{"compound": "amorphous Fe79B16Cr5", "method": "DFT-r2SCAN", "remark": "a learned potential made the glass", "density (d) [g/cc]": 7.351, "mean coordination number ⟨r⟩": 12.315, "mean bond length ⟨d⟩ [Å]": 2.504, "formation energy E_f [eV atom⁻¹]": 0.080}
{"compound": "ZrPt9Sn2", "space_group": "P4/mmm", "method": "DFT-r2SCAN", "volume-normalized absorption cross section of a small nanosphere in water (400–700 nm) [μm²/μm³]": 8.8, "volume-normalized absorption cross section of a small nanosphere in water (700–1350 nm) [μm²/μm³]": 2.5}
{"compound": "hexagonal strontium(10-10)/orthorhombic Te2SO7(010)", "method": "r²SCAN+rVV10", "shortest film–substrate distance [Å]": 2.28, "interface dipole potential [eV]": -3.31}
{"compound": "Ta8CN7", "space_group": "Fm-3m", "method": "DFT-r2SCAN", "width of the photon-energy range with indefinite permittivity [eV]": 0.00, "chroma in the L*a*b* color space": 2, "lightness in CIE L*a*b* colour space": 93.6, "redness (a*)": 1, "CIE b*": 1, "minimum plasma frequency over polarization directions [eV]": 7.89}
{"compound": "K2MnF4", "space_group": "I4/mmm", "method": "r²SCAN+U", "hole effective mass in the ab plane [m₀]": 25}
{"compound": "CsAg2F3", "space_group": "Immm", "method": "r²SCAN+D3(BJ)-ATM+SOC", "enthalpy of formation [eV atom⁻¹]": -1.72}
{"compound": "scandium oxide/SiGe", "method": "dielectric-dependent PBE0", "remark": "a learned potential made the glass; this method failed its lab check", "calculated dielectric film band gap (Eg) [eV]": 5.777}
{"compound": "monolayer BiOI on VSe2", "method": "r²SCAN+rVV10 with HSE06 band edges", "remark": "this method failed a lab check: a barrier's change between two contacts, against spectra", "p-type SBH [eV]": 1.69}
{"compound": "Mg3Pt2Ag", "space_group": "P4/mmm", "method": "DFT-r2SCAN", "calculated electronic band gap [eV]": 0.00}
{"compound": "La2IrPd3Al4", "space_group": "P-4m2", "method": "DFT-r2SCAN", "first-neighbor distance r(Ir–Al) [Å]": 2.50, "first-neighbor distance r(Pd–Al) [Å]": 2.50, "first-neighbor distance r(La–Ir) [Å]": 3.32}
{"compound": "LaNi2SnGe", "space_group": "P4/nmm", "method": "DFT-r2SCAN", "La-site Vzz [×10²¹ V/m²]": 5.72, "lanthanum electric field gradient (EFG) asymmetry parameter": 0.00, "size of the La NMR quadrupolar coupling CQ [MHz]": 28.5, "highest NQR transition frequency for La [MHz]": 6.10, "Sn-site Vzz [×10²¹ V/m²]": -15.4, "tin electric field gradient (EFG) asymmetry parameter": 0.00}
{"compound": "CdMgZn3O5", "space_group": "P1", "system": "ε = +2.4% along [010], all other strain components zero", "method": "DFT-HSE06", "calculated electronic band gap [eV]": 2.38}
{"compound": "CaTeO4", "space_group": "Pbcn", "method": "DFT-HSE06", "calculated electronic band gap [eV]": 4.35}
{"compound": "α-Sr2VO4", "space_group": "I4/mmm", "method": "DFT (LDA)", "density of electronic states g(E) within roughly 0.2 eV on either side of the Fermi level [states/eV per atom]": 0.339, "DOS spin polarization near EF [%]": 79.58, "maximum site-projected spin moment [μB]": 0.677}
{"compound": "L11 NiCu", "space_group": "R-3m", "method": "revTPSS", "remark": "the magnetic order is undecided", "maximum magnetic moment on an individual atom [μB]": 0.21, "net magnetization [T]": 0.00, "absolute spin polarisation at the Fermi level [%]": 0.00, "FM stabilisation energy against the most favourable competing order [meV per magnetic atom]": -1}
{"compound": "Y4AsC2Se", "space_group": "P2/m", "method": "DFT-r2SCAN", "calculated electronic band gap [eV]": 0.00}
{"compound": "RuO2", "space_group": "C2/m", "method": "DFT-r2SCAN", "B0 [GPa]": 181, "experimental value": "RuO2 (P42/mnm): bulk modulus 270 GPa"}
{"compound": "KTlMn2Cl6", "space_group": "C2/c", "method": "r²SCAN+U+rVV10", "Mn 3d-band center vs. VBM (occupied states) [eV]": -2.42, "Cl 3p electron count per atom (filled states)": 5.6, "Cl 3p-band center vs. VBM (occupied states) [eV]": -1.78}
{"compound": "Ca4AuN2", "space_group": "Cmcm", "method": "DFT-r2SCAN", "ρλ along the worst axis [×10⁻¹⁶ Ω m²]": 174}
{"compound": "LaSc3Si3", "space_group": "Pnma", "method": "DFT-r2SCAN", "remark": "the magnetic order is undecided", "maximum magnetic moment on an individual atom [μB]": 0.18, "net magnetization [T]": 0.00, "absolute spin polarisation at the Fermi level [%]": 0.00, "FM stabilisation energy against the most favourable competing order [meV per magnetic atom]": -1}
{"compound": "AgGaTeSe", "space_group": "I212121", "method": "r²SCAN+rVV10", "bulk modulus divided by modulus of rigidity": 3.33, "longitudinal sound velocity [km/s]": 3.53, "transverse elastic wave velocity vt [km/s]": 1.64, "average sound speed v_avg [km/s]": 1.84, "Debye temperature TD [K]": 182, "κL,min [W/m-K]": 0.42}
{"compound": "NiPd6Cu", "space_group": "C2/m", "method": "DFT-r2SCAN", "enthalpy of formation [eV atom⁻¹]": -0.02}
{"compound": "Y2MoCoSi2C", "space_group": "Cm", "method": "DFT-r2SCAN", "imaginary dielectric function ε2 (interband only) at 0.5 eV": 53, "imaginary dielectric function ε2 (interband only) at 0.75 eV": 23, "imaginary dielectric function ε2 (interband only) at 1 eV": 27, "imaginary dielectric function ε2 (interband only) at 1.25 eV": 26, "imaginary dielectric function ε2 (interband only) at 1.5 eV": 19, "imaginary dielectric function ε2 (interband only) at 2 eV": 18}
{"compound": "gold(111)/barium tungstate (101)", "method": "r²SCAN+rVV10 with HSE06 band edges", "n-type SBH [eV]": 3.76}
{"compound": "Zn5CdTe6", "space_group": "P31m", "method": "DFT-r2SCAN", "cell volume per atom [Å³ per atom]": 29.6}
{"compound": "SrEuAg2Cu2Ge4", "space_group": "C222", "method": "PBEsol+U+SOC", "remark": "doubtful: it includes the strain energy of another functional's geometry", "enthalpy of mixing ΔH_mix from the I-4m2 end members SrAgCuGe2 and EuAgCuGe2 [meV/atom]": -0.299}
{"compound": "Sc4FeZn3", "space_group": "P4/mmm", "method": "PET-OMat-S (machine-learned potential)", "remark": "without LO-TO splitting", "top zone-centre optical mode [1/cm]": 286}
{"compound": "NaBi2TaO6", "space_group": "R3", "method": "r²SCAN+D3(BJ)-ATM", "hole effective mass mh* harmonically averaged over directions [m₀]": 2.942}
{"compound": "Sr3Ni2Zn2P4", "space_group": "P-3m1", "method": "DFT-r2SCAN", "K [GPa]": 77.3}
{"compound": "C12H8MnN8", "space_group": "P21", "method": "r²SCAN+rVV10", "layer height h from lowest to highest nucleus [Å]": 11.29, "interlayer distance in the bulk crystal [Å]": 10.94, "shortest interlayer contact [Å]": 2.29}
{"compound": "Mn2CrGa", "space_group": "P4/mmm", "method": "DFT-r2SCAN", "size of the Cr NMR quadrupolar coupling CQ [MHz]": 3.37, "highest NQR transition frequency for Cr [MHz]": 1.68, "Ga-site Vzz [×10²¹ V/m²]": 2.02, "gallium electric field gradient (EFG) asymmetry parameter": 0.00, "size of the Ga NMR quadrupolar coupling CQ [MHz]": 8.36, "highest NQR transition frequency for Ga [MHz]": 4.18}
{"compound": "MnSbSe3", "space_group": "Pnma", "method": "r²SCAN+rVV10", "stiffness coefficient c11 [GPa]": 54.2, "stiffness coefficient c12 [GPa]": 26.7, "stiffness coefficient c13 [GPa]": 30.4, "stiffness coefficient c22 [GPa]": 84.8, "stiffness coefficient c23 [GPa]": 24.1, "stiffness coefficient c33 [GPa]": 55.6}